Task: estimate the PBEsol against the same mixture relaxed again result for scheelite-type HfGeO<sub>4</sub> (compare: mixture).
Answer: ΔE vs. competing-phase mixture (PBEsol) -11 meV atom⁻¹